DFT results

GdRu6P4 in P-6m2
functional: DFT (r2SCAN)
crystallographic density Dx: 9.58 g/cm³
E_coh: 5.84 eV atom⁻¹
D(EF): 0.37 per eV per atom

Ba3HgSn2 in Pmn21
functional: r²SCAN+rVV10
crystallographic density Dx: 6.11 g/cm³
formation energy ΔEcp relative to the most competing phases: 116 meV atom⁻¹
E_coh: 3.08 eV atom⁻¹

Mn3FeSe5 in Cm
functional: DFT (r2SCAN)
crystallographic density Dx: 4.95 g/cm³
formation energy ΔEcp relative to the most competing phases: 74 meV atom⁻¹
E_coh: 3.68 eV atom⁻¹
D(EF): 0.37 per eV per atom

SrMn2P2 in P-3m1
functional: r²SCAN+rVV10
crystallographic density Dx: 4.13 g/cm³
E_coh: 4.17 eV atom⁻¹

HfTaSi in P-62m
functional: DFT (r2SCAN)
crystallographic density Dx: 12.26 g/cm³
formation energy ΔEcp relative to the most competing phases: 100 meV atom⁻¹
E_coh: 6.97 eV atom⁻¹
D(EF): 0.89 per eV per atom

GdHfSn in Pnma
functional: DFT (r2SCAN)
crystallographic density Dx: 9.61 g/cm³
formation energy ΔEcp relative to the most competing phases: 84 meV atom⁻¹
E_coh: 5.07 eV atom⁻¹
D(EF): 0.69 per eV per atom

CuZn2AlS4 in I-4
functional: DFT (r2SCAN)
crystallographic density Dx: 3.83 g/cm³
formation energy ΔEcp relative to the most competing phases: 3 meV atom⁻¹
E_coh: 3.75 eV atom⁻¹

beta-NiGa
functional: DFT (PBEsol)
crystallographic density Dx: 8.991 g/cm³
mean nearest-neighbour (NN) spacing: 2.488 angstrom
unit cell dimension a: 2.873 angstrom
mean distance between the nickel site and the 8 closest atoms: 2.488 angstrom
experiment: a = 2.89 Å (CsCl type)

Ba3(BO3)As in P63/mmc
functional: DFT (r2SCAN)
crystallographic density Dx: 4.91 g/cm³
formation energy ΔEcp relative to the most competing phases: -42 meV atom⁻¹
E_coh: 5.50 eV atom⁻¹

orthorhombic LaTaO4
functional: DFT (PBE)
crystallographic density Dx: 7.56 g/cm³
formation energy ΔEcp relative to the most competing phases: 10 meV atom⁻¹
E_coh: 7.37 eV atom⁻¹

MgSO4 in I-4
functional: DFT (r2SCAN)
crystallographic density Dx: 1.95 g/cm³
formation energy ΔEcp relative to the most competing phases: 63 meV atom⁻¹
E_coh: 4.73 eV atom⁻¹
experiment: MgSO4 (orthorhombic): density 2.93 g/cm³ (observed density); MgSO4 (phase not stated): cohesive energy 2708.1 kJ/mol (enthalpy of atomisation at 298 K)

Li5IO6 in C2/m
functional: DFT (r2SCAN)
crystallographic density Dx: 4.01 g/cm³
formation energy ΔEcp relative to the most competing phases: -263 meV atom⁻¹
E_coh: 3.87 eV atom⁻¹